Ba₃AlP₃ in Cmce by r2SCAN → volume of the unit cell (56 atoms) 1719 Å³
GaBP₂ in P4̄m2 by LDA → conventional cell volume (4 atoms) 60.78 Å³
Mg3Cd4HgTe8 in Pm by LDA → cell volume V 527.4 Å³, number of formula units Z 1
ScIn₄GaN₆ in P3m1 by SevenNet-0 (machine-learned potential) → cell volume V 181.2 Å³, number of atoms in the cell 12
Sc₂AgAl in P4/mmm by r2SCAN → cell volume V 78.84 Å³, number of atoms in the cell 4
IrSn₄ in P4/nbm by PBEsol → volume of the unit cell 227.3 Å³, number of formula units Z 2
KGaTe₂ in I4̄2d by SevenNet-0 (machine-learned potential) → volume of the unit cell 601.6 Å³, number of atoms in the cell 16, volume per atom 37.60 Å³
V₄ZnGa₉ in Cmmm by r2SCAN → volume of the unit cell 431.2 Å³, number of formula units Z 2